[r²SCAN+rVV10] C14H9BrOS [P21]: formation energy relative to the convex hull = 211 meV/atom, energy of cohesion = 5.27 eV per atom, density ρ = 1.87 g/cm^3
[r²SCAN+rVV10] Rb3Ho2TmTe6 [C2/m, no. 12] (remark: 4f levels left out): formation energy relative to the convex hull = 0.0 meV/atom, density ρ = 5.83 g/cm^3
[r²SCAN+rVV10] C6H15F4NS [P-1]: formation energy relative to the convex hull = 220 meV/atom, energy of cohesion = 3.92 eV per atom, density ρ = 1.58 g/cm^3
[r²SCAN+rVV10] CeSCl [P21/c]: formation energy relative to the convex hull = 10 meV/atom, energy of cohesion = 5.47 eV per atom, density ρ = 4.17 g/cm^3; vs experimental value: CeSCl (orthorhombic, α-CeSI type, Pbca): density = 4.33 g/cm³ (X-ray density, X-ray powder diffraction)
[r²SCAN+U+rVV10] K3Ti2Cl9 [Cmc21]: formation energy relative to the convex hull = 10 meV/atom, density ρ = 2.43 g/cm^3; vs experimental value: K3Ti2Cl9 (phase not stated): density = 2.33 g/cm³
[r²SCAN+U] KNaWF6 [P-31c, no. 163]: formation energy relative to the convex hull = 24 meV/atom, density ρ = 3.84 g/cm^3
[r²SCAN+rVV10] C14H10N4 [P21/c, no. 14]: formation energy relative to the convex hull = 277 meV/atom, energy of cohesion = 5.27 eV per atom, density ρ = 1.43 g/cm^3
[r²SCAN+rVV10] Tl2PmYSe4 [P2/m] (remark: 4f levels left out): formation energy relative to the convex hull = 3 meV/atom, density ρ = 6.80 g/cm^3, formation energy with SOC = -1.565 eV per atom
[DFT (r2SCAN)] BaAgScS3 [Pnma, no. 62]: formation energy relative to the convex hull = 22 meV/atom, energy of cohesion = 4.75 eV per atom, density ρ = 4.61 g/cm^3
[r²SCAN+U] YMnF7 [P21/c, no. 14]: formation energy relative to the convex hull = 0.0 meV/atom, density ρ = 3.92 g/cm^3
[r²SCAN+rVV10] SrLaAgTe3 [Pnma]: formation energy relative to the convex hull = 14 meV/atom, energy of cohesion = 4.30 eV per atom, density ρ = 6.06 g/cm^3, formation energy with SOC = -1.480 eV per atom
[r²SCAN+U] CuZn4(TeO3)4Cl2 [P-1, no. 2]: formation energy relative to the convex hull = 0.0 meV/atom, density ρ = 4.87 g/cm^3, formation energy with SOC = -1.343 eV per atom
[DFT (r2SCAN)] SrO [Pm-3m]: formation energy relative to the convex hull = 381 meV/atom, energy of cohesion = 4.91 eV per atom, density ρ = 5.76 g/cm^3; vs experimental value: SrO (Fm-3m): cohesive energy = 5.199 eV per atom, density = 5.04 g/cm³
[r²SCAN+rVV10] PdSe4S2Br2 [P-1, no. 2]: formation energy relative to the convex hull = 28 meV/atom, energy of cohesion = 2.85 eV per atom, density ρ = 4.53 g/cm^3
[DFT (r2SCAN)] half-Heusler LuNiBi: formation energy relative to the convex hull = 0.0 meV/atom, energy of cohesion = 4.45 eV per atom, density ρ = 11.47 g/cm^3, formation energy with SOC = -0.654 eV per atom
[r²SCAN+rVV10] Cs3LaBi2Te6 [C2/m]: formation energy relative to the convex hull = 7 meV/atom, energy of cohesion = 3.30 eV per atom, density ρ = 5.77 g/cm^3, formation energy with SOC = -1.028 eV per atom
[DFT (r2SCAN)] La2WN4 [Fddd, no. 70]: formation energy relative to the convex hull = 0.0 meV/atom, energy of cohesion = 6.41 eV per atom, density ρ = 7.20 g/cm^3, formation energy with SOC = -1.402 eV per atom
[DFT (r2SCAN)] Sr3(PO4)2 [Cmce]: formation energy relative to the convex hull = 55 meV/atom, energy of cohesion = 5.79 eV per atom, density ρ = 3.89 g/cm^3; vs experimental value: Sr3(PO4)2 (trigonal, R-3m): density = 4.53 g/cm³
[r²SCAN+rVV10] K2SnAs2S6 [P-3]: formation energy relative to the convex hull = 0.0 meV/atom, energy of cohesion = 3.46 eV per atom, density ρ = 3.23 g/cm^3, formation energy with SOC = -0.741 eV per atom; vs experimental value: K2SnAs2S6 (phase not stated): density = 3.18 g/cm³ (calculated from X-ray cell)
[r²SCAN+rVV10] C8H2O4Br4 [C2/m, no. 12]: formation energy relative to the convex hull = 213 meV/atom, energy of cohesion = 4.97 eV per atom, density ρ = 2.73 g/cm^3
[DFT (r2SCAN)] Nb2Ru3Sn2 [R3m, no. 160]: formation energy relative to the convex hull = 0.0 meV/atom, energy of cohesion = 5.85 eV per atom, density ρ = 9.84 g/cm^3, formation energy with SOC = -0.381 eV per atom
[r²SCAN+U] Na2CeYF8 [I-4m2]: formation energy relative to the convex hull = 27 meV/atom, density ρ = 4.26 g/cm^3
[r²SCAN+rVV10] Ba2NiCu [R3m, no. 160]: formation energy relative to the convex hull = 36 meV/atom, energy of cohesion = 3.35 eV per atom, density ρ = 4.93 g/cm^3
[DFT (r2SCAN)] CoGaCr4S8 [F-43m]: formation energy relative to the convex hull = 0.0 meV/atom, energy of cohesion = 4.19 eV per atom, density ρ = 4.00 g/cm^3